At the AM05 level, Cs2KNaOAt2 (space group Immm, No. 71) shows a theoretical energy band gap of 1.32 eV.

According to DFT-r2SCAN, Cu4AgSn (space group F-43m, No. 216) has a DOS(E_F) of 0.39 per eV per atom.

According to DFT-r2SCAN, a neutral S vacancy in BaLaAuS3 (space group Pnma) has a M_tot(with vacancy) − M_tot(pristine) of 0.00 Bohr magnetons.

At the r2SCAN+rVV10 level, C30H38O6 (space group P-1) shows an electron occupation of the 2p subshell per carbon atom of 2.8, an occupied C 2p band center relative to the valence band maximum of -4.73 eV, an electron occupation of the 1s subshell per hydrogen atom of 0.7, an occupied H 1s band center relative to the valence band maximum of -5.14 eV, an electron occupation of the 2p subshell per oxygen atom of 4.5 and an occupied O 2p band center relative to the valence band maximum of -4.31 eV.

According to DFT-r2SCAN, the (105) surface of Ba3Gd2O7 (space group I4/mmm) (ending in Ba over 5 O) has a workfunction of 3.71 eV.

According to WC, Fe3Ir (space group P4/mmm, No. 123) (+2.4% (001) biaxial strain) has a N(E) within ~0.2 eV of E_F of 0.821 states/eV per atom, an average Fermi velocity of 3.033 10⁵ m/s, a spin polarization near E_F of -5.33 % and a highest spin magnetic moment among all atomic sites of 2.720 Bohr magnetons.

According to DFT-HSE06, Tl2InGaBr4 (space group P2/m, No. 10) has a theoretical energy band gap of 1.85 eV.

According to DFT-r2SCAN, NaLiSn2S4 (space group Fmm2, No. 42) has a Sn-site field-gradient asymmetry parameter of 0.42.

According to r2SCAN+SOC, electrons in P2TeO6F2 (space group P-3) (remark: The electrons are so heavy that they may hop rather than move in bands, which the calculation assumes) has a Seebeck coefficient at 900 K and a carrier concentration of 1e+18 cm⁻³ of -796 μV K⁻¹, a Seebeck coefficient at 900 K and a carrier concentration of 1e+19 cm⁻³ of -598 μV K⁻¹, a Seebeck coefficient at 900 K and a carrier concentration of 1e+20 cm⁻³ of -399 μV K⁻¹ and a Seebeck coefficient at 900 K and a carrier concentration of 1e+21 cm⁻³ of -196 μV K⁻¹.

According to r2SCAN+U+rVV10, RbTiCl4 (space group C2/c, No. 15) has a distance to the convex hull of 59 meV per atom and a mass density of 2.56 g cm⁻³.

According to r2SCAN+rVV10 with HSE06 band edges, ordered In0.875Al0.125P (space group F-43m, No. 216) has a p-type limit of E_F − E_V of -0.21 eV and an n-type Fermi-level limit below the conduction band edge of -0.54 eV.

According to DFT-HSE06, In2SnBi2 (space group C2/m, No. 12) has an atomic volume of 29.2 Å³ per atom.

According to DFT-r2SCAN, Ba2CaWN4 (space group Fddd, No. 70) has a theoretical energy band gap of 2.29 eV.

At the r2SCAN+rVV10 level, Cs3NaIn2Br6 (space group C2/m, No. 12) shows a distance to the convex hull of 85 meV per atom, a crystal binding energy relative to isolated atoms of 2.97 eV atom⁻¹ and a mass density of 4.04 g cm⁻³.

At the DFT-r2SCAN level, TiPdAs (space group P-62m, No. 189) shows a net spin moment of 0.24 μB per atom.

According to r2SCAN+rVV10, Ba4PbBi3O12 (space group R-3) has a smallest eigenvalue of the plasma frequency tensor of 2.04 eV, a second-highest principal plasma energy divided by the highest of 0.68, a solar absorptivity of a planar surface of 66 %, a daylight transmittance at a film thickness of 200 nm of 28 %, a plasmonic quality factor −ε_1/ε_2 at 555 nm of 0.00 and an optical reflectivity at a wavelength of 555 nm of 7 %.

According to r2SCAN+SOC, GeP7 (space group P21/c, No. 14) (remark: The undoped crystal's own electrons and holes change the coefficient by 10 μV/K or more up to 10¹⁹ per cm³ at 900 K, and the second set's often at heavier doping and lower temperature too. Those values hang on the gap, and on giving electrons and holes the same relaxation time. r2SCAN usually makes a gap too narrow. HSE06 gives these bands a gap of 1.12 eV) has a σ/τ (undoped, best-conducting axis, 600 K) of 0.0059 ×10¹⁸ per Ω m s, a σ/τ (undoped, best-conducting axis, 900 K) of 0.13 ×10¹⁸ per Ω m s, a second-highest principal conductivity over scattering time at 600 K without doping of 0.0048 ×10¹⁸ per Ω m s, a second-highest principal conductivity over scattering time at 900 K without doping of 0.098 ×10¹⁸ per Ω m s, an undoped electrical conductivity over relaxation time along the third principal axis at 600 K of 0.0023 ×10¹⁸ per Ω m s and an undoped electrical conductivity over relaxation time along the third principal axis at 900 K of 0.047 ×10¹⁸ per Ω m s.

According to r2SCAN+rVV10, TiAsSe4 (space group C2/m, No. 12) has a centre of gravity of the occupied Se 4p states with respect to the Fermi energy of -2.53 eV.

According to r2SCAN+U, Mn2Cm3Sb3O14 (space group R-3m, No. 166) has a distance to the convex hull of 0.0 meV per atom, a mass density of 8.39 g cm⁻³, a total magnetization of 7 μB per formula unit and an E_form (SOC) of -2.496 eV atom⁻¹.

According to DFT-r2SCAN, Co5Ir (space group C2/m, No. 12) has an elastic stiffness constant C46 of -3.6 GPa.

At the rVV10 level, NbSn3S2Se6 (space group P3m1) (remark: doubtful: it relaxed to a cell whose proportions differ from the given one's by over 8%) shows a min. optical phonon freq. at Γ (imag. as negative) of -51.83 cm-1.

At the DFT-r2SCAN level, Ta3B2 (space group P4/mbm, No. 127) shows a net spin moment of 0.00 μB per atom.

According to r2SCAN+rVV10, ordered Sc0.75In0.25N (space group I4/mmm, No. 139) (under 1.5 GPa pressure) has a theoretical min. direct gap of 1.083 eV.

At the TASK level, zinc blende copper(I) chloride (r2SCAN-optimized structure) shows a theoretical minimum vertical gap between the valence and conduction bands of 1.93 eV. Experimentally, it has a band gap of 3.39 eV (low temperature, exciton energy plus binding energy, exciton spectroscopy).

At the DFT-HSE06 level, Na2Ge2S5 (space group Cmcm, No. 63) shows an optical dielectric constant of 3.98, a refractive index of 1.99, a birefringence Δn of 0.022, a below-bandgap Fresnel reflectance of 0.110 and an electronic contribution to the polarizability of 26.2 Å³ per formula unit.

At the r2SCAN+SOC level, holes in AlTaO4 (space group Pnc2) shows a highest power factor normalised by the relaxation time at room temperature of 10 ×10¹⁰ W/(m K² s), a highest power factor normalised by the relaxation time at 600 K of 24 ×10¹⁰ W/(m K² s) and a highest power factor normalised by the relaxation time at 900 K of 36 ×10¹⁰ W/(m K² s).

At the HSE06+SOC level, RbPt2Se3 (space group R-3m, No. 166) shows a S_a (undoped, 900 K) of -611 μV K⁻¹ and an intrinsic Seebeck coefficient along the c axis at 900 K of -605 μV K⁻¹.

At the DFT-r2SCAN level, BaPdPtGe2 (space group I-4m2, No. 119) shows an unscreened Drude plasma frequency ħω_p of 4.67 eV, a smallest principal Drude plasma energy ħω_p of 3.48 eV, a lowest plasmon energy of 12.00 eV, a plasmonic quality factor −ε_1/ε_2 at 633 nm of 0.46, a solar energy absorption of an opaque layer of 44 % and a visible transmittance T_vis at a film thickness of 10 nm of 39 %.

According to DFT-r2SCAN, ZrCuSi (space group Pnma, No. 62) has a Zr 4d partial density of states at the Fermi level per eV per Zr atom of 0.83, a Cu 3d partial density of states at the Fermi level per eV per Cu atom of 0.10 and a Si 3p partial density of states at the Fermi level per eV per Si atom of 0.11.

According to DFT-HSE06, ε-cobalt (space group P4132, No. 213) (-2.4% (001) biaxial strain) has a N(E) within ~0.4 eV of E_F of 0.312 states/eV per atom, a spin polarization near E_F of -38.85 % and a highest spin magnetic moment among all atomic sites of 2.041 Bohr magnetons. As measured, unstrained Co (phase not stated) has an ordered moment of 1.71 μB (for Co, spin moment, 3d plus 4s, neutron diffraction).

According to DFT-r2SCAN, BaCa(SeO4)2 (space group R-3, No. 148) (at 300 kelvin) has a cubic-to-harmonic force ratio in percent at classical thermal displacements of 16, a four-phonon scattering as a percentage of all scattering of heat-carrying phonons of 16 and a percentage contribution of tunneling to thermal conductivity of 21.

At the r2SCAN+SOC level, CoRh2Se2 (space group Ibam, No. 72) shows a Co orbital magnetic moment (spin quantization axis along c) of 0.053 Bohr magnetons and a Rh orbital magnetic moment (spin quantization axis along c) of 0.005 Bohr magnetons.